MgSeO3 (Pnma) / DFT-r2SCAN / electrons per atom (filled shells, Se 4p) 2.1 / band centre from the valence band top (filled shells, Se 4p) -5.05 eV / electrons per atom (filled shells, O 2p) 5.1 / band centre from the valence band top (filled shells, O 2p) -3.04 eV
Li6Ni2CuN3 (C2/m) / DFT-r2SCAN / shear modulus 46 GPa / Young's modulus 117 GPa
tetragonal indium(101)/tetragonal AgLaOS(001) / r²SCAN+rVV10 / shortest distance across 2.69 Å / interface dipole 0.137 eV
BaSr2Si3O9 (P-1), at a temperature of 600 K / DFT-r2SCAN / frequency below which heat is carried in 100 nm grains (50%) 62 cm-1 / frequency below which heat is carried in 100 nm grains (90%) 461 cm-1
BaPt2P3 (P21/c), holes in the valence band / HSE06 + SOC / highest power factor over relaxation time (300 K) 11 ×10¹⁰ W/(m K² s) / highest power factor over relaxation time (600 K) 26 ×10¹⁰ W/(m K² s) / highest power factor over relaxation time (900 K) 34 ×10¹⁰ W/(m K² s)
Ba2SiO4 (Pnma) / DFT-r2SCAN / bulk modulus 65 GPa
ScNi2Ge2 (I4/mmm) / SevenNet-0 (machine-learned potential) / shear modulus (Hill average) 21.95 GPa / Young's modulus (Hill average) 62.28 GPa / elastic constant C11 142.4 GPa / elastic constant C12 108.0 GPa / elastic constant C13 126.4 GPa / elastic constant C33 173.9 GPa
MgIr4ZnGa2 (P4/mmm) / DFT-r2SCAN / formation energy -0.47 eV per atom
AlN (P63mc), Cl migration by the interstitial mechanism, wurtzite, charge +1 / DFT-r2SCAN / migration barrier (in all three dimensions) 1.49 eV
Cs2Li3Br5 (C2/m) / r²SCAN+rVV10 shifted to the HSE06 gap / onset of direct absorption at 1 per μm 5.81 eV / theoretical onset above band gap 0.11 eV / onset of direct absorption at 10 per μm 6.76 eV / direct absorption at 589 nm 0.00 per μm / efficiency of an ideal solar cell 0.5 μm thick by direct absorption 0.0 %
MoCoNi14 (Amm2) / DFT-r2SCAN / formation energy 0.06 eV per atom
Ag5BiSe4 (Immm), holes / r²SCAN + SOC (remark: The undoped crystal's own electrons and holes change the coefficient by 10 μV/K or more up to 10¹⁹ per cm³ at 300 K, up to 10²⁰ at 600 K and up to 10²⁰ at 900 K, and the second set's often at heavier doping and lower temperature too. Those values, of which some even have their sign reversed, hang on the gap, and on giving electrons and holes the same relaxation time. r2SCAN usually makes a gap too narrow. HSE06 gives these bands a gap of 0.43 eV) / highest power factor over relaxation time (300 K) 16 ×10¹⁰ W/(m K² s) / highest power factor over relaxation time (600 K) 34 ×10¹⁰ W/(m K² s) / highest power factor over relaxation time (900 K) 38 ×10¹⁰ W/(m K² s)
LiRaGaF6 (P312) / DFT-r2SCAN / energy above hull 23 meV/atom / cohesive energy 4.64 eV/atom / density 5.09 g/cm³ / formation energy with spin-orbit coupling -3.402 eV/atom
Sr8MgAg2 (C2/m) / DFT-r2SCAN / electrons per atom (filled shells, Ag 4d) 9.9 / band centre from the Fermi level (filled shells, Ag 4d) -4.96 eV
SrBi2O4 (C2/m), (100) biaxial strain, ε = -1.5% / HSE06+D3(BJ) / theoretical smallest direct gap 3.867 eV / energy relative to the unstrained cell 2.476 meV/atom / mean in-plane stress, positive in tension -1.581 GPa
Cs2UBr4F2 (C2/m) / r²SCAN+U / hole mass (along b) 4.2 m_e / hole mass (normal to the ab plane) 7.5 m_e / hole mass (along a) 14 m_e
Bi2WO4(TeO3)2 (C2/c), electron transport / HSE06 + SOC / Seebeck coefficient at 900 K (doping 1e+18 per cm³) -694 μV/K / Seebeck coefficient at 900 K (doping 1e+19 per cm³) -496 μV/K / Seebeck coefficient at 900 K (doping 1e+20 per cm³) -298 μV/K / Seebeck coefficient at 900 K (doping 1e+21 per cm³) -105 μV/K
NiAs-type MnSe (P63/mmc) / DFT-r2SCAN / rms displacement along one axis at 0 K (Mn) 0.052 Å / rms displacement along one axis at 0 K (Se) 0.042 Å
PbEuI4 (C2/m) / DFT-HSE06 / theoretical least direct gap 2.61 eV
CrRh3(0001) surface (P63/mmc), d_slab = 4.2 Å / PET-OMat-S (machine-learned potential) / surface energy 2.08 J/m²
non-crystalline SiAlScOxNy (Si:Al:Sc = 53:32:15, O:N = 80:20) / a learned potential / density 2.802 g/cm³ / number density 79.478 atoms/nm³ / mean coordination of the cations 4.358
ZrRuAl (Cmcm) / DFT-r2SCAN / permittivity at 633 nm (ε1) 6.8 / permittivity at 633 nm (ε2) 18
Sr2HoMoO6 (P21/c) / r²SCAN+U / highest phonon frequency 787 cm-1 / mean phonon frequency 296 cm-1 / Debye temperature of the mean phonon frequency 568 K / widest phonon gap 81 cm-1 / zero point energy 55.1 meV/atom / isochoric specific heat at 298 K 0.385 J/(g K)
Y6Ge2PS3 (C2/m) / DFT-r2SCAN / unscreened plasma energy of free electrons 3.29 eV / least unscreened plasma energy over polarisations 3.15 eV / lowest plasmon 16.52 eV / sunlight absorbed by an opaque piece 63 % / daylight through a 10 nm film 47 % / width of hyperbolic range 0.00 eV